Computed values

formula & space group & system & theory & remark & result \\
\hline
HfFeCo2 & R-3m, #166 & - & r²SCAN & - & volume 13.4 Å³ per atom \\
Hf2TeS6 & C2/m, #12 & Cl replacing S, Wyckoff position 4i (0.49, 0, 0.74), at the chemical potential limit that most favours the defect & r2SCAN+rVV10 with HSE06 band edges & - & formation energy with Fermi level at valence band top (charge +1) -0.50 eV; formation energy with Fermi level at valence band top (charge 0) 1.00 eV; formation energy with Fermi level at valence band top (charge -1) 2.21 eV \\
Ba2Sr4Bi3O2 & I4/mmm, #139 & - & r2SCAN+rVV10 & - & nearest neighbours (Ba–O) 2.56 Å; nearest neighbours (Sr–O) 2.58 Å; nearest neighbours (Sr–Bi) 3.41 Å \\
C11H16Cl3N5Pd & P-1, #2 & N vacancy, 2i site, fractional coordinates 0.1, 0.8, 0.45, in equilibrium with the competing phases the host would decompose into & r2SCAN+rVV10 with HSE06 band edges & - & formation energy with Fermi level in mid gap 1.73 eV \\
C15H13ClN2OS & P-1, #2 & - & r2SCAN+rVV10 & - & energy of formation -0.07 eV per atom \\
FrAgCl4 & C2/c & - & r2SCAN+rVV10 & - & field gradient Vzz (Fr) 7.45 ×10²¹ V/m²; field gradient's asymmetry (Fr) 0.03; field gradient Vzz (Ag) -8.17 ×10²¹ V/m²; field gradient's asymmetry (Ag) 0.09 \\
Sr2CaAlO4F & Fmmm, #69 & 300 K & r²SCAN & - & frequency below which heat is carried in 100 nm grains (50%) 90 cm-1; frequency below which heat is carried in 100 nm grains (90%) 394 cm-1 \\
Cr4Rh3Ir2 & C2/m & - & r²SCAN & - & nearest neighbours (Cr–Rh) 2.64 Å; nearest neighbours (Cr–Ir) 2.65 Å \\
CaTi2Pt2 & I4/mmm, #139 & - & r²SCAN & metallic, and in good metals electrons carry most of the heat & bulk over shear modulus 2.84; longitudinal sound speed 4.55 km/s; transverse sound speed 2.23 km/s; mean sound speed 2.50 km/s; Debye temperature 274 K; minimum lattice thermal conductivity 0.68 W/(m K) \\
vacancy-ordered double perovskite cesium hexabromotellurate & Fm-3m, #225 & - & optB88-vdW & - & calculated least direct gap 2.12 eV \\
LaIn2Ge & P4/mmm, #123 & - & r²SCAN & - & bulk modulus 60 GPa \\
Pb8O3(B2O5)(BO3)2 & Aea2, #41 & - & r²SCAN & - & hole mass (along a) 3.3 m_e; hole mass (along b) 4.0 m_e; hole mass (along c) 4.5 m_e \\